4H-elemental silver (space group P6_3/mmc) by DFT-LDA → unit-cell volume 65.23 Å³, number of atoms in the cell 4
Ca2Ni3 (space group P-3m1) by DFT (PBEsol) → unit-cell volume (Z = 1) 108.5 Å³, volume per atom 21.69 Å³
pyrochlore bismuth pyrotitanate by LAK → unit cell volume 1131 Å³, number of atoms in the cell 88
Pb2SbI (space group R-3m) by DFT (PBEsol) → conventional cell volume (hexagonal axes, 12 atoms) 416.7 Å³, volume per atom 34.73 Å³
CsK2Au3C6 (space group C2/m) by GAM → volume of the conventional unit cell 649.2 Å³, number of formula units Z 2
MgCdZnSe3 (space group Imm2) by OFR2 → volume of the unit cell (12 atoms) 304.3 Å³
KTi2H2F11 (space group P-1) by r2SCAN meta-GGA → conventional cell volume (64 atoms) 877.4 Å³, volume per atom 13.71 Å³
calcite-type scandium borate by DFT (PBEsol) → unit-cell volume (hexagonal axes, 30 atoms) 299.3 Å³